With DFT-r2SCAN, we obtain for AgRhS$_2$ (space group P2$_1$/m) a modulus of elasticity in shear of 25 GPa and an elastic modulus of 70 GPa.